First-principles data

Compound  Symmetry  System  Functional  Result
CePdIn4  Cmcm  (010) surface, ending in 2 In over In and, on the other side, ending in In over Ce  r2SCAN  mean surface energy 0.92 J/m²; mean tensile surface stress averaged over directions 0.7 N/m
orthorhombic Zr4AlC2 (001)  Cmcm  top layer Zr, then C and, on the other side, top layer ZrAl, then Zr  r2SCAN  mean surface energy 1.87 J/m²; mean tensile surface stress averaged over directions 2.8 N/m
triclinic InSe3 (011)  P1  top layer 0.5 Se (out of 2 Se), then Se and, on the other side, top layer 1.5 Se (out of 2 Se), then Se  r2SCAN+rVV10  mean surface energy 0.18 J/m²; mean tensile surface stress averaged over directions 0.1 N/m
Mg2ScCr3S8  R-3m  (01-12) surface, ending in half a plane of Mg over 2 S and, on the other side, ending in half a plane of Mg over S  r2SCAN  mean surface energy 0.67 J/m²; filled surface states above valence top 0.32 eV; empty surface states below conduction bottom 0.37 eV; mean tensile surface stress averaged over directions 1.3 N/m
orthorhombic RuSb (100)  Pnma  top layer 2 Ru, then Sb and, on the other side, top layer Sb, then Sb  r2SCAN  mean surface energy 1.89 J/m²; mean tensile surface stress averaged over directions 1.0 N/m
La5Ru19P12  P-62m  (10-10) surface, ending in LaRu3P2 over Ru and, on the other side, ending in Ru over P  r2SCAN  mean surface energy 1.79 J/m²; mean tensile surface stress averaged over directions 1.7 N/m
tetragonal TiRh4Zn2Al (101)  P4/mmm  top layer 2 Zn, then 2 Rh and, on the other side, top layer 2 Rh, then TiAl  r2SCAN  mean surface energy 2.57 J/m²; mean tensile surface stress averaged over directions 2.1 N/m
rhombohedral Y6ZrO12 (21-31)  R-3  top layer 2 O (out of 3 O), then O, 2 O, Y, Y, Y2Zr, Y, Y, 2 O, O, 3 O and 3 O and, on the other side, top layer O (out of 3 O), then 3 O and O  r2SCAN  mean surface energy 0.84 J/m²; filled surface states above valence top 0.37 eV; mean tensile surface stress averaged over directions 1.0 N/m